DFT results

| formula | symmetry | theory | remark | result |
|---|---|---|---|---|
| Mg<sub>2</sub>GaSbN<sub>4</sub> | Pmn2<sub>1</sub> | r2SCAN meta-GGA | - | cell volume V (Z = 2) 205.3 Å³ |
| CSi7 | I-42m | GFN1-xTB (tight binding) | - | cell volume V (Z = 2) 299.6 Å³ |
| MnZn11Ga | Cm | DFT (PBEsol) | - | cell volume V (26 atoms) 387.8 Å³; volume per atom 14.92 Å³ |
| InGaN<sub>2</sub> | R-3m | LAK | - | cell volume V (hexagonal axes) 135.3 Å³; number of formula units Z 3 |
| La<sub>4</sub>Ni<sub>3</sub>PtO<sub>10</sub> | P-1 | SevenNet-l3i5 (machine-learned potential) | - | cell volume V (Z = 1) 243.6 Å³ |
| YHg | Pm-3m | DFT (PBE) | - | cell volume V (Z = 1) 51.74 Å³ |
| Li4LaNbN4 | P2/m | PET-OMat-S (machine-learned potential) | - | cell volume V 115.0 Å³; number of formula units Z 1 |
| Sc<sub>4</sub>TiGe<sub>3</sub> | P-31m | r2SCAN meta-GGA | - | cell volume V 308.3 Å³; number of atoms in the cell 16 |
| HfZrRh<sub>4</sub> | F-43m | HSE06 hybrid DFT | - | cell volume V 386.1 Å³; number of formula units Z 4; volume per atom 16.09 Å³ |
| zinc-blende silver monoiodide | - | r2SCAN+rVV10 | - | cell volume V (Z = 4) 276.9 Å³ |
| NbNi<sub>2</sub> | Immm | MS-PBEl | - | cell volume V (Z = 2) 76.81 Å³ |
| Mg<sub>4</sub>PdCu<sub>2</sub> | R-3m | r2SCAN meta-GGA | - | cell volume V (hexagonal axes, Z = 3) 361.6 Å³; volume per atom 17.22 Å³ |
| Zr<sub>8</sub>CN | Fm-3m | HSE06 hybrid DFT | - | cell volume V (Z = 4) 768.6 Å³ |
| AlGa<sub>2</sub>P<sub>2</sub>Sb | Cm | HSE06 hybrid DFT | - | cell volume V (Z = 2) 275.7 Å³ |
| Hg<sub>2</sub>AlGa<sub>3</sub>Se<sub>4</sub> | Cm | DFT (PBEsol) | - | cell volume V 529.9 Å³; number of formula units Z 2 |
| CrCoPd<sub>2</sub> | P4/mmm | MS-PBEl | - | cell volume V (4 atoms) 55.56 Å³ |
| V<sub>6</sub>O<sub>13</sub> (hexavanadium tridecaoxide) | C2/m | r2SCAN+U | - | cell volume V 434.7 Å³; number of atoms in the cell 38 |
| CaPtAsN | P4/nmm | r2SCAN+SOC | - | cell volume V 136.1 Å³; number of formula units Z 2; volume per atom 17.01 Å³ |
| BaLa<sub>2</sub>ZnTe<sub>5</sub> | I4/mcm | r2SCANh | - | cell volume V (Z = 4) 1207 Å³ |
| ZrHgS<sub>2</sub> | R-3m | DFT (PBEsol) | doubtful: it relaxed to a cell whose proportions differ from the given one's by over 8% | cell volume V (hexagonal axes, Z = 3) 282.3 Å³; volume per atom 23.53 Å³ |
| trirutile cobalt(II) tantalate | - | DFT (PBEsol) | - | cell volume V 203.0 Å³; number of formula units Z 2 |
| KLiBi<sub>2</sub>Al<sub>2</sub>Ta<sub>2</sub>O<sub>12</sub> | I4mm | MACE-MPA-0+D3(BJ) (machine-learned potential) | - | cell volume V 480.4 Å³; number of atoms in the cell 40 |
| Sb<sub>2</sub>O<sub>2</sub>(SO<sub>4</sub>) | I-42d | DFT (PBE) | - | cell volume V 724.7 Å³; number of atoms in the cell 36; volume per atom 20.13 Å³ |
| Na<sub>6</sub>ZnS<sub>4</sub> | P6<sub>3</sub>mc | PET-OMat-S (machine-learned potential) | - | cell volume V (22 atoms) 483.7 Å³; volume per atom 21.99 Å³ |